Simulation summary

We ran r²SCAN on Cs2SnCl2At2 (I4/mmm) and found that its unit cell volume (14 atoms) is 618.3 Å³.
We ran r²SCAN on LuAlNb2O8 (Cm) and found that its unit cell volume is 320.7 Å³ and its number of formula units Z is 2.
When Hg(NO3)2 (P-3) is calculated with r2SCAN+D4, the unit cell volume is 112.3 Å³, the number of atoms in the cell is 9 and the volume per atom is 12.48 Å³.
When HgZnSSe (P3m1) is calculated with Stillinger-Weber (force field), the unit cell volume is 380.3 Å³, the number of formula units Z is 4 and the volume per atom is 23.77 Å³.
We ran r²SCAN on B2 YIn and found that its unit cell volume (2 atoms) is 52.92 Å³ and its volume per atom is 26.46 Å³.
We ran GFN1-xTB (tight binding) on InGaN2 (P3m1) and found that its unit cell volume is 59.92 Å³, its number of formula units Z is 1 and its volume per atom is 14.98 Å³.
When KAu5 (P6/mmm) is calculated with GGA-PBEsol, the unit cell volume (6 atoms) is 124.7 Å³.
When PtCo2CuRu4 (P4mm) is calculated with GGA-PBEsol, the unit cell volume (Z = 1) is 100.7 Å³.
We ran r²SCAN on Y5In3Al (P63/mcm) and found that its unit cell volume is 489.2 Å³ and its number of atoms in the cell is 18.
We ran r²SCAN on GdAgSn (P6_3mc) and found that its unit cell volume is 145.2 Å³, its number of formula units Z is 2 and its volume per atom is 24.20 Å³.
We ran optB88-vdW on AtCl3 (Cmc2_1) and found that its unit cell volume is 499.0 Å³ and its number of atoms in the cell is 16.
When Cs2AgBiI5Br (I4mm) is calculated with GGA-PBEsol, the unit cell volume (Z = 2) is 824.7 Å³ and the volume per atom is 41.24 Å³.
When purple plague (AuAl2) (Fm-3m) is calculated with GGA-PBE, the unit cell volume (Z = 4) is 222.7 Å³.
When BNH2F2 (Cmc2_1) is calculated with r2SCAN+rVV10, the unit cell volume is 181.4 Å³ and the number of atoms in the cell is 24.
We ran r²SCAN on Sr2Pt3LiSb4 (P-4m2) and found that its unit cell volume (10 atoms) is 236.0 Å³.
When Cd4GeSiO8 (I-4) is calculated with SevenNet-0 (machine-learned potential), the unit cell volume is 413.0 Å³, the number of formula units Z is 2 and the volume per atom is 14.75 Å³.